We ran GGA-PBEsol on Ba(OH)Cl·2H2O (P4/nmm) and found that its unit cell volume is 234.2 Å³ and its number of atoms in the cell is 20.